First-principles data

With r2SCAN, we obtain for BeHgSe₂ (#33) a spontaneous polarization Ps of 59.9 μC/cm², an upper bound on the polarization switching barrier of 189 meV per atom, a potential-well depth of the polar phase (upper limit) of 189 meV per atom, an intrinsic coercive field Ec (upper bound) of 28.8 MV/cm and an energy difference ΔE (non-polar reference minus polar structure) of 189 meV per atom.
With r2SCAN, we obtain for Hf₇CeO₁₆ (#1) a spontaneous polarization Ps of 46.8 μC/cm², an upper bound on the polarization switching barrier of 53.9 meV per atom, a potential-well depth of the polar phase (upper limit) of 49.4 meV per atom, an intrinsic coercive field Ec (upper bound) of 67.5 MV/cm and an energy difference ΔE (non-polar reference minus polar structure) of 49.4 meV per atom.
Calculations on ordered Mg₀.₅Zn₀.₅O (#156) with r2SCAN yield a spontaneous polarization Ps of 79.6 μC/cm², an upper bound on the polarization switching barrier of 24.8 meV per atom, a potential-well depth of the polar phase (upper limit) of 5.3 meV per atom, an intrinsic coercive field Ec (upper bound) of 16.6 MV/cm and an energy difference ΔE (non-polar reference minus polar structure) of 5.3 meV per atom.
Calculations on Sr2Ta2O7 (Cmc21) with r2SCAN yield a spontaneous polarization Ps of 3.8 μC/cm², an upper bound on the polarization switching barrier of 0.0 meV per atom, a potential-well depth of the polar phase (upper limit) of 0.0 meV per atom and an energy difference ΔE (non-polar reference minus polar structure) of 0.0 meV per atom.
With r2SCAN+rVV10, we obtain for ordered Hg₀.₂₅Cd₀.₇₅S (#31) a spontaneous polarization Ps of 52.9 μC/cm², an upper bound on the polarization switching barrier of 78.5 meV per atom, a potential-well depth of the polar phase (upper limit) of 78.5 meV per atom, an intrinsic coercive field Ec (upper bound) of 19.8 MV/cm and an energy difference ΔE (non-polar reference minus polar structure) of 78.5 meV per atom.